r²SCAN gives C on O's site next to Nb on Zr's site in monoclinic ZrO2 (P21/c) a lowest total energy found for defects 3.88 Å apart minus that of the nearest pair in the -1 charge state of 0.97 eV, a lowest total energy found for defects 4.05 Å apart minus that of the nearest pair in the -1 charge state of 1.01 eV, a lowest total energy found for defects 4.27 Å apart minus that of the nearest pair in the -1 charge state of 1.01 eV, a lowest total energy found for defects 4.4 Å apart minus that of the nearest pair in the -1 charge state of 1.06 eV, a lowest total energy found for defects 4.47 Å apart minus that of the nearest pair in the -1 charge state of 0.99 eV and a lowest total energy found for defects 4.52 Å apart minus that of the nearest pair in the -1 charge state of 0.86 eV.

r²SCAN predicts that a defect pair of a substitutional C impurity at the N site and a substitutional Si impurity at the B site (CN–SiB) in c-boron nitride has a lowest total energy found for defects 2.99 Å apart minus that of the nearest pair in the 0 charge state of 0.25 eV.

r²SCAN gives a defect pair of a substitutional N impurity at the O site and a substitutional Si impurity at the Al site (NO–SiAl) in α-alumina (No. 167) a lowest total energy found for defects 3.22 Å apart minus that of the nearest pair in the 0 charge state of 0.69 eV, a lowest total energy found for defects 3.43 Å apart minus that of the nearest pair in the 0 charge state of 0.73 eV, a lowest total energy found for defects 3.56 Å apart minus that of the nearest pair in the 0 charge state of 0.74 eV, a lowest total energy found for defects 3.86 Å apart minus that of the nearest pair in the 0 charge state of 0.67 eV, a lowest total energy found for defects 4.16 Å apart minus that of the nearest pair in the 0 charge state of 0.63 eV and a lowest total energy found for defects 4.33 Å apart minus that of the nearest pair in the 0 charge state of 0.66 eV.

r²SCAN predicts that Al on Ge's site next to Sn on Ge's site in diamond-cubic Ge (Fd-3m) has a lowest total energy found for defects 4.01 Å apart minus that of the nearest pair in the -1 charge state of -0.16 eV, a lowest total energy found for defects 4.71 Å apart minus that of the nearest pair in the -1 charge state of -0.17 eV and a lowest total energy found for defects 5.68 Å apart minus that of the nearest pair in the -1 charge state of -0.16 eV.

r²SCAN predicts that a defect pair of a substitutional Na impurity at the Zn site and a substitutional Si impurity at the Zn site (NaZn–SiZn) in wurtzite zinc oxide (No. 186) has a lowest total energy found for defects 4.56 Å apart minus that of the nearest pair in the +1 charge state of 0.39 eV.

r²SCAN gives a defect pair of substitutional S and substitutional Sn (SSi–SnSi) in diamond cubic silicon a lowest total energy found for defects 3.85 Å apart minus that of the nearest pair in the +2 charge state of 0.43 eV, a lowest total energy found for defects 4.52 Å apart minus that of the nearest pair in the +2 charge state of 0.47 eV and a lowest total energy found for defects 5.45 Å apart minus that of the nearest pair in the +2 charge state of 0.46 eV.

r²SCAN predicts that a defect pair of a substitutional B impurity at the Ga site and Ga on the As site (BGa–GaAs) in zinc-blende gallium arsenide (remark: B_Ga–Ga_As(-2) can rearrange into a lower defect; B_Ga–Ga_As can rearrange into a lower defect) has a lowest total energy found for defects 4.7 Å apart minus that of the nearest pair in the -2 charge state of 0.39 eV.

r²SCAN gives a defect pair of a substitutional Cd impurity at the Ga site and a substitutional Te impurity at the P site (CdGa–TeP) in zinc-blende gallium phosphide (No. 216) a lowest total energy found for defects 4.52 Å apart minus that of the nearest pair in the 0 charge state of 0.18 eV.

r²SCAN gives F on O's site next to N on O's site in cubic Sc2O3 (Ia-3) a lowest total energy found for defects 3.64 Å apart minus that of the nearest pair in the 0 charge state of 0.07 eV, a lowest total energy found for defects 3.99 Å apart minus that of the nearest pair in the 0 charge state of 0.02 eV, a lowest total energy found for defects 4.2 Å apart minus that of the nearest pair in the 0 charge state of 0.02 eV, a lowest total energy found for defects 4.24 Å apart minus that of the nearest pair in the 0 charge state of -0.01 eV, a lowest total energy found for defects 4.34 Å apart minus that of the nearest pair in the 0 charge state of 0.12 eV and a lowest total energy found for defects 4.48 Å apart minus that of the nearest pair in the 0 charge state of 0.15 eV.

r²SCAN gives a defect pair of a substitutional Al impurity at the Ge site and a substitutional F impurity at the O site (AlGe–FO) in tetragonal germanium dioxide a lowest total energy found for defects 3.35 Å apart minus that of the nearest pair in the 0 charge state of 0.39 eV, a lowest total energy found for defects 3.45 Å apart minus that of the nearest pair in the 0 charge state of 0.39 eV, a lowest total energy found for defects 3.93 Å apart minus that of the nearest pair in the 0 charge state of 0.44 eV, a lowest total energy found for defects 4.33 Å apart minus that of the nearest pair in the 0 charge state of 0.37 eV and a lowest total energy found for defects 4.41 Å apart minus that of the nearest pair in the 0 charge state of 0.42 eV.

r²SCAN predicts that a defect pair of a substitutional Ba impurity at the Hf site and a substitutional N impurity at the O site (BaHf–NO) in baddeleyite-type hafnium oxide has a lowest total energy found for defects 4.6 Å apart minus that of the nearest pair in the -3 charge state of -0.43 eV and a lowest total energy found for defects 4.92 Å apart minus that of the nearest pair in the -3 charge state of -0.56 eV.

r²SCAN predicts that a defect pair of a substitutional Cl impurity at the Te site and a substitutional P impurity at the Te site (ClTe–PTe) in zinc telluride (ZnTe) (No. 216) has a lowest total energy found for defects 6.11 Å apart minus that of the nearest pair in the 0 charge state of 0.14 eV.